cubic LaAlO3(110) on InGaN2(100) [wurtzite (11-20)]
functional: r2SCAN+rVV10
work of interfacial separation: 1.75 J m⁻²
shortest distance across the interface: 1.86 Å
potential step due to the interface dipole: -0.89 eV

GeSi2As3 (space group C2/m), selenium atom occupying an arsenic lattice site (SeAs), site 4i at 0.04 0 0.33, in the growth that favours it most
functional: r2SCAN+rVV10 with HSE06 band edges
defect formation energy at the valence band maximum (q = +1): 0.23 eV
defect formation energy at the valence band maximum (q = 0): 1.24 eV
defect formation energy at the valence band maximum (q = -1): 2.37 eV

NaBaIrH6 (space group F-43m)
functional: DD-RSH-CAM
computed lowest direct bandgap: 6.111 eV

Ca2ScIr4Ge3 (space group P-4m2)
functional: r2SCAN
ΔHf: -0.79 eV per atom

SnP4O12 (space group Pbcn), (010) face, outermost layer SnP2O4, subsurface 2 O
functional: r2SCAN
surface LUMO depth below the bulk conduction band minimum: 0.58 eV
mean tensile surface stress (τ11 + τ22)/2: 0.2 N/m

HgCd2O3 (space group R-3m), n-type conduction
functional: HSE06 + spin-orbit coupling
thermopower S with 1e+18 carriers/cm³ at 300 K: -304 μV K⁻¹
thermopower S with 1e+19 carriers/cm³ at 300 K: -129 μV K⁻¹
thermopower S with 1e+20 carriers/cm³ at 300 K: -34 μV K⁻¹

La3RuPt2Sn3 (space group P-62m)
functional: r2SCAN
resistivity–mean free path product along the worst axis: 23.8 ×10⁻¹⁶ Ω m²

C14H28CoN2O12 (space group P-1)
functional: r2SCAN+U+rVV10
second-order elastic constant C44: 30.0 GPa
second-order elastic constant C55: 9.0 GPa
second-order elastic constant C66: 5.6 GPa
second-order elastic constant C14: -4.4 GPa
second-order elastic constant C15: 2.5 GPa
second-order elastic constant C16: 1.5 GPa

Ti9C4 (space group P31m)
functional: r2SCAN
volumetric mass density: 4.53 g/cc
E_compound − E_competing phases: 59 meV atom⁻¹
atomization energy per atom: 6.22 eV per atom
density of states at the Fermi energy: 0.57 per eV per atom

MgZn7S7Se (space group P3m1)
functional: optB88-vdW
mean atomic volume: 21.2 Å³/atom

CaHfSi2O7 (space group C2)
functional: r2SCAN
high-frequency dielectric constant: 3.11
phonon contribution to the static permittivity: 8.06
n: 1.76
Δn: 0.046
sub-gap reflectivity R: 0.076
electronic dipole polarizability: 13.3 Å³ per formula unit

LaNiSb3 (space group Pbcm)
functional: r2SCAN
EFG tensor eigenvalue Vzz for Ni: 1.31 ×10²¹ V/m²
EFG asymmetry parameter η at the Ni site: 0.91
Ni NQCC (absolute value): 5.12 MHz
highest Ni NQR frequency: 2.89 MHz